Within r²SCAN+rVV10, VNi3(001) on top of ZrOS(100) is found to have a smallest cross-interface atomic separation of 1.89 Å and an interface dipole Δ of 0.55 eV. BaGd2Si3O10 [P21/m] was studied in r2SCAN, where its main component Vzz of the EFG tensor at Ba equals 8.73 ×10²¹ V/m², its barium electric field gradient (EFG) asymmetry parameter equals 0.19, its absolute value of eQV_zz/h at the barium nucleus equals 49.8 MHz, its maximum barium nuclear quadrupole resonance (NQR) frequency equals 25.1 MHz, its main component Vzz of the EFG tensor at Gd equals 11.9 ×10²¹ V/m² and its gadolinium electric field gradient (EFG) asymmetry parameter equals 0.59. Within r²SCAN+rVV10 shifted to the HSE06 gap, Hg2IrBr8 [C2/m] is found to have a computed absorption edge offset above Eg of 0.07 eV, a direct absorption onset at α = 10 μm⁻¹ of 0.95 eV, an α_direct at λ = 589 nm of 3.1 per μm and a photovoltaic efficiency limit of a 0.5 μm film from direct optical transitions of 26.8 %. Within r²SCAN with HSE06 band edges, a copper-on-barium antisite defect in BaCuSeF [P4/nmm] is found to have a 0–0 transition energy for hole capture starting from charge state -2 of 1.53 eV, a relaxation energy E_rel (hole capture, initial charge -2) of 0.20 eV, a free-to-bound emission peak (radiative hole capture, initial q = -2) of 1.32 eV and an emission linewidth at 300 K for hole capture by the -2 charge state of 0.24 eV. Within PET-OMAD-S (machine-learned potential), Nb [Fddd] (+0.75% (010) biaxial strain) is found to have a lowest optical-branch frequency at the BZ center (negative for an imaginary mode) of 34.40 cm^-1. Within HSE06+BSE, CaLaBiZrO6 [R3] (in the unit cell of SrLaBiZrO6) is found to have a reflectivity R(λ = 589 nm) of 14.54 % and a real part of the complex refractive index at 589 nm of 2.232. Within r2SCAN, TbBi2O4Br [P4/mmm] (remark: 4f levels left out) is found to have an energy above the ground-state hull of 0.0 meV/atom, a ρ of 8.55 g/cm^3 and a ΔHf (incl. SOC) of -2.089 eV atom⁻¹. MnFe6Al [Cmmm] was studied in r2SCAN, where its net magnetization equals 1.23 T and its electron spin polarisation at εF equals -66 %. Within r2SCAN, amorphous Ga75Fe25 (remark: a learned potential made the glass) is found to have a mass density of 6.94 g/cm^3. LaPdGaAl2 [Imm2] was studied in r2SCAN, where its absolute value of eQV_zz/h at the palladium nucleus equals 35.2 MHz, its maximum palladium nuclear quadrupole resonance (NQR) frequency equals 10.1 MHz, its main component Vzz of the EFG tensor at Ga equals 5.43 ×10²¹ V/m², its gallium electric field gradient (EFG) asymmetry parameter equals 0.66, its absolute value of eQV_zz/h at the gallium nucleus equals 22.5 MHz and its maximum gallium nuclear quadrupole resonance (NQR) frequency equals 12.0 MHz. Within PET-MAD-S 1.6 (machine-learned potential), VW3CN3 [P3m1] is found to have a heat of formation of -0.4 eV atom⁻¹. Within r2SCAN, a dilute W impurity in MoN [P63/mmc] (remark: it replaces Mo) is found to have a ΔH_soln (at solute saturation) of 0.18 eV and a misfit volume ΔV of 0.3 Å³ per solute atom. a-C:H (17 at.% H, 1.867 g/cc) was studied in r²SCAN+rVV10 (remark: a learned potential made the glass), where its P equals -0.2 GPa. Mg4Cu2S5O [C2/m] was studied in PBEsol, where its ρ equals 3.338 g/cm^3, its average nearest-neighbor distance ⟨dNN⟩ equals 2.208 Å, its lattice parameter along the a axis equals 6.279 Å, its b lattice parameter equals 13.12 Å, its unit cell dimension c equals 4.988 Å and its β (conventional cell) equals 104.1 °. SrS(100) on top of ZnTe(100) was studied in r²SCAN+rVV10, where its ideal work of separation equals 0.690 J m-2, its smallest cross-interface atomic separation equals 2.36 Å and its interface dipole Δ equals -1.72 eV. C22H18CuN2O18Yb2 [P-1] was studied in r²SCAN+rVV10, where its energy above the ground-state hull equals 155 meV/atom, its cohesive energy equals 5.29 eV atom⁻¹, its ρ equals 2.68 g/cm^3 and its ΔHf (incl. SOC) equals -0.831 eV atom⁻¹.